Simulation summary

Pb5Sn3O12 (P1, triclinic), +1% biaxial strain in the (001) plane, other dimensions held; DFT-r2SCAN; lowest optical phonon at the zone centre (negative if imaginary) 42.64 cm⁻¹
Nd2Hf2O5S2 (I4/mmm); r²SCAN shifted to the HSE06 gap (remark: 4f levels left out); onset of direct absorption at 1 per μm 3.82 eV; calculated onset above band gap 0.47 eV; onset of direct absorption at 10 per μm 5.08 eV; direct absorption at 589 nm 0.00 per μm; efficiency of an ideal solar cell 0.5 μm thick by direct absorption 0.2 %
AgK2Fr3SbP (R3m, rhombohedral); DFT-r2SCAN; density 5.230 g/cm³; mean distance to the nearest neighbour 3.223 Å; lattice constant a 6.224 Å; lattice constant c 28.62 Å; mean distance from Sb to its nearest neighbour 2.763 Å; mean distance from P to its nearest neighbour 2.413 Å
Y4CTe2S (P2/m, monoclinic); DFT-r2SCAN; bulk modulus 82 GPa
Sn4Au2Pd (R-3m, rhombohedral), on the lattice of PdAu2In4; DFT-HSE06; density of states within about 0.2 eV of the Fermi level 0.358 states/eV per atom
La3C2Br3 (C222_1, orthorhombic); r²SCAN+rVV10; plasma frequency 0.41 eV; rms Fermi velocity 1.28 ×10⁵ m/s; resistivity times mean free path 446 ×10⁻¹⁶ Ω m²; lowest plasma frequency 0.33 eV; highest plasma frequency 0.48 eV; resistivity times mean free path along best axis 328 ×10⁻¹⁶ Ω m²
Cu5Ag(010) slab (Amm2, orthorhombic), 7.9 Å film; DFT-HSE06; work function 4.24 eV
ZrAgIn2 (P4/mmm); DFT (LDA); volume 19.6 Å³/atom
InNdBa3S6 (R-3c, rhombohedral); r²SCAN+rVV10 (remark: 4f levels left out); energy above hull 0.0 meV/atom; density 4.82 g/cm³
VMg6CaO8 (P4/mmm, tetragonal); r²SCAN+U; electron mass (in the ab plane) 0.38 m_e; electron mass (along c) 0.36 m_e
AlNi14Co (Amm2, orthorhombic); r²SCAN with spin–orbit coupling; orbital moments (spins along b, Co) 0.074 μB; orbital moments (spins along c, Co) 0.067 μB
Na5IO4Cl2 (Amm2); DFT-r2SCAN; mean electron mass 3.40 m_e